{"formula": "In3Ga3AsN5", "sg": "Pm", "xc": "hybrid DFT (HSE06)", "mean distance between the nitrogen site and the 4 closest atoms [Å]": 2.083}